Computed values

Crystal	Theory	Remark	Result
non-crystalline Ge22S7Se66Te5	r2SCAN+rVV10	a learned potential made the glass; this method failed its lab check; its conductivities tend to be low	Allen-Feldman thermal conductivity (600 K) 0.134 W/(m K)
amorphous Ga45In36Sn11Zn8 oxide	r2SCAN+rVV10	a learned potential made the glass; this method failed its lab check; its conductivities tend to be low	Allen-Feldman thermal conductivity (100 K) 0.449 W/(m K); Allen-Feldman thermal conductivity (150 K) 0.591 W/(m K); Allen-Feldman thermal conductivity (200 K) 0.687 W/(m K); Allen-Feldman thermal conductivity (250 K) 0.754 W/(m K); Allen-Feldman thermal conductivity (400 K) 0.857 W/(m K); Allen-Feldman thermal conductivity (500 K) 0.889 W/(m K)
non-crystalline Ga27Ge5Se68	r2SCAN+rVV10	a learned potential made the glass; this method failed its lab check; its conductivities tend to be low	Allen-Feldman thermal conductivity (100 K) 0.149 W/(m K); Allen-Feldman thermal conductivity (150 K) 0.161 W/(m K); Allen-Feldman thermal conductivity (200 K) 0.166 W/(m K); Allen-Feldman thermal conductivity (250 K) 0.168 W/(m K); Allen-Feldman thermal conductivity (400 K) 0.171 W/(m K); Allen-Feldman thermal conductivity (500 K) 0.172 W/(m K)
non-crystalline (CaO)0.581(Al2O3)0.271(SiO2)0.079(MgO)0.069	r2SCAN+rVV10	a learned potential made the glass; this method failed its lab check; its conductivities tend to be low	Allen-Feldman thermal conductivity (100 K) 0.532 W/(m K); Allen-Feldman thermal conductivity (150 K) 0.741 W/(m K); Allen-Feldman thermal conductivity (200 K) 0.877 W/(m K); Allen-Feldman thermal conductivity (250 K) 0.967 W/(m K); Allen-Feldman thermal conductivity (400 K) 1.11 W/(m K); Allen-Feldman thermal conductivity (500 K) 1.15 W/(m K)
non-crystalline Y0.49Hf0.28Ta0.23O1.87	r2SCAN+rVV10	a learned potential made the glass; this method failed its lab check; its conductivities tend to be low	Allen-Feldman thermal conductivity (600 K) 0.938 W/(m K)
non-crystalline Al0.32Ge0.07Te0.61O1.84	r2SCAN+rVV10	a learned potential made the glass; this method failed its lab check; its conductivities tend to be low	Allen-Feldman thermal conductivity (600 K) 0.626 W/(m K)
non-crystalline Se0.5Te0.5	r2SCAN+rVV10	a learned potential made the glass; this method failed its lab check; its conductivities tend to be low	Allen-Feldman thermal conductivity (100 K) 0.135 W/(m K); Allen-Feldman thermal conductivity (150 K) 0.139 W/(m K); Allen-Feldman thermal conductivity (200 K) 0.141 W/(m K); Allen-Feldman thermal conductivity (250 K) 0.142 W/(m K); Allen-Feldman thermal conductivity (400 K) 0.143 W/(m K); Allen-Feldman thermal conductivity (500 K) 0.143 W/(m K)
amorphous Ge9Se91	r2SCAN+rVV10	a learned potential made the glass; this method failed its lab check; its conductivities tend to be low	Allen-Feldman thermal conductivity (100 K) 0.118 W/(m K); Allen-Feldman thermal conductivity (150 K) 0.124 W/(m K); Allen-Feldman thermal conductivity (200 K) 0.126 W/(m K); Allen-Feldman thermal conductivity (250 K) 0.127 W/(m K); Allen-Feldman thermal conductivity (400 K) 0.128 W/(m K); Allen-Feldman thermal conductivity (500 K) 0.129 W/(m K)
non-crystalline La0.4Ta0.35Al0.25O1.85	r2SCAN+rVV10	a learned potential made the glass; this method failed its lab check; its conductivities tend to be low	Allen-Feldman thermal conductivity (100 K) 0.369 W/(m K); Allen-Feldman thermal conductivity (150 K) 0.501 W/(m K); Allen-Feldman thermal conductivity (200 K) 0.599 W/(m K); Allen-Feldman thermal conductivity (250 K) 0.669 W/(m K); Allen-Feldman thermal conductivity (400 K) 0.786 W/(m K); Allen-Feldman thermal conductivity (500 K) 0.822 W/(m K)
amorphous Al58La42 oxynitride with 47% N	r2SCAN+rVV10	a learned potential made the glass; this method failed its lab check; its conductivities tend to be low	Allen-Feldman thermal conductivity (100 K) 0.355 W/(m K); Allen-Feldman thermal conductivity (150 K) 0.516 W/(m K); Allen-Feldman thermal conductivity (200 K) 0.635 W/(m K); Allen-Feldman thermal conductivity (250 K) 0.721 W/(m K); Allen-Feldman thermal conductivity (400 K) 0.859 W/(m K); Allen-Feldman thermal conductivity (500 K) 0.902 W/(m K)
non-crystalline As38In12Te50	r2SCAN+rVV10	a learned potential made the glass; this method failed its lab check; its conductivities tend to be low	Allen-Feldman thermal conductivity (600 K) 0.133 W/(m K)
non-crystalline Ta0.6La0.24Al0.16O2.1	r2SCAN+rVV10	a learned potential made the glass; this method failed its lab check; its conductivities tend to be low	Allen-Feldman thermal conductivity (600 K) 0.828 W/(m K)
amorphous Ge33Te35Se32	r2SCAN+rVV10	a learned potential made the glass; this method failed its lab check; its conductivities tend to be low	Allen-Feldman thermal conductivity (600 K) 0.136 W/(m K)
non-crystalline Al0.74B0.26O1.5	r2SCAN+rVV10	a learned potential made the glass; this method failed its lab check; its conductivities tend to be low	Allen-Feldman thermal conductivity (600 K) 1.54 W/(m K)
non-crystalline Ag10Ge23Sb11Te56	r2SCAN+rVV10	a learned potential made the glass; this method failed its lab check; its conductivities tend to be low	Allen-Feldman thermal conductivity (100 K) 0.147 W/(m K); Allen-Feldman thermal conductivity (150 K) 0.153 W/(m K); Allen-Feldman thermal conductivity (200 K) 0.155 W/(m K); Allen-Feldman thermal conductivity (250 K) 0.156 W/(m K); Allen-Feldman thermal conductivity (400 K) 0.157 W/(m K); Allen-Feldman thermal conductivity (500 K) 0.158 W/(m K)
non-crystalline Sn0.7Si0.21Ga0.09O1.955	r2SCAN+rVV10	a learned potential made the glass; this method failed its lab check; its conductivities tend to be low	Allen-Feldman thermal conductivity (600 K) 0.751 W/(m K)
amorphous As32Si25Te43	r2SCAN+rVV10	a learned potential made the glass; this method failed its lab check; its conductivities tend to be low	Allen-Feldman thermal conductivity (100 K) 0.117 W/(m K); Allen-Feldman thermal conductivity (150 K) 0.123 W/(m K); Allen-Feldman thermal conductivity (200 K) 0.126 W/(m K); Allen-Feldman thermal conductivity (250 K) 0.127 W/(m K); Allen-Feldman thermal conductivity (400 K) 0.129 W/(m K); Allen-Feldman thermal conductivity (500 K) 0.130 W/(m K)
non-crystalline SiZrOxNy (Si:Zr = 90:10, O:N = 58:42)	r2SCAN+rVV10	a learned potential made the glass; this method failed its lab check; its conductivities tend to be low	Allen-Feldman thermal conductivity (100 K) 0.423 W/(m K); Allen-Feldman thermal conductivity (150 K) 0.640 W/(m K); Allen-Feldman thermal conductivity (200 K) 0.801 W/(m K); Allen-Feldman thermal conductivity (250 K) 0.921 W/(m K); Allen-Feldman thermal conductivity (400 K) 1.14 W/(m K); Allen-Feldman thermal conductivity (500 K) 1.22 W/(m K)
non-crystalline As22Ge21S6Se51	r2SCAN+rVV10	a learned potential made the glass; this method failed its lab check; its conductivities tend to be low	Allen-Feldman thermal conductivity (600 K) 0.159 W/(m K)
non-crystalline Si0.6B0.32Zr0.08O1.84	r2SCAN+rVV10	a learned potential made the glass; this method failed its lab check; its conductivities tend to be low	Allen-Feldman thermal conductivity (600 K) 0.843 W/(m K)
non-crystalline Ge0.44Zr0.31Nb0.18Si0.07O2.09	r2SCAN+rVV10	a learned potential made the glass; this method failed its lab check; its conductivities tend to be low	Allen-Feldman thermal conductivity (100 K) 0.399 W/(m K); Allen-Feldman thermal conductivity (150 K) 0.536 W/(m K); Allen-Feldman thermal conductivity (200 K) 0.630 W/(m K); Allen-Feldman thermal conductivity (250 K) 0.696 W/(m K); Allen-Feldman thermal conductivity (400 K) 0.808 W/(m K); Allen-Feldman thermal conductivity (500 K) 0.845 W/(m K)
non-crystalline In0.65Zn0.35O1.325	r2SCAN+rVV10	a learned potential made the glass; this method failed its lab check; its conductivities tend to be low	Allen-Feldman thermal conductivity (600 K) 0.910 W/(m K)
non-crystalline In0.46Sn0.24Zn0.2Ga0.1O1.52	r2SCAN+rVV10	a learned potential made the glass; this method failed its lab check; its conductivities tend to be low	Allen-Feldman thermal conductivity (100 K) 0.433 W/(m K); Allen-Feldman thermal conductivity (150 K) 0.567 W/(m K); Allen-Feldman thermal conductivity (200 K) 0.661 W/(m K); Allen-Feldman thermal conductivity (250 K) 0.726 W/(m K); Allen-Feldman thermal conductivity (400 K) 0.825 W/(m K); Allen-Feldman thermal conductivity (500 K) 0.855 W/(m K)
amorphous Sn55Zn45 oxide	r2SCAN+rVV10	a learned potential made the glass; this method failed its lab check; its conductivities tend to be low	Allen-Feldman thermal conductivity (600 K) 0.932 W/(m K)